Computed values

Mn4Al3Zn [#139] by DFT (PBEsol) => unit cell volume 203.9 Å³, number of formula units Z 2, volume per atom 12.74 Å³
InGaPAs [R3m] by MACE-MPA-0 (machine-learned potential) => volume of the unit cell (hexagonal axes) 302.7 Å³, number of atoms in the cell 12, volume per atom 25.22 Å³
Sc2TiN3 [#71] by MACE-MPA-0 (machine-learned potential) => unit cell volume (Z = 2) 129.1 Å³
Na2InGaH4 [#38] by DFT (PBEsol) => unit cell volume (16 atoms) 252.2 Å³
SrBiO2Cl [Cmcm] by r2SCAN+D3 => unit-cell volume 392.2 Å³, number of atoms in the cell 20
La4Y4Bi3Sb [#107] by SevenNet-l3i5 (machine-learned potential) => unit cell volume (24 atoms) 771.0 Å³
Mn2Ag2AlS6 [#12] by DFT (PBEsol) => unit cell volume (22 atoms) 424.4 Å³
Te2Se [#5] by PBE+D3(BJ) => volume of the conventional unit cell (Z = 2) 173.5 Å³, volume per atom 28.91 Å³
ZrCuGa [#187] by r2SCAN meta-GGA => cell volume (Z = 2) 99.06 Å³
YRhSi2 [#71] by r2SCAN meta-GGA => unit cell volume (Z = 8) 561.6 Å³
In2SbAsS6 [Pmn21] by PET-OMAD-S (machine-learned potential) => volume of the unit cell 464.9 Å³, number of formula units Z 2
RuRhCoAl [#156] by DFT (PBEsol) => cell volume 51.68 Å³, number of formula units Z 1, volume per atom 12.92 Å³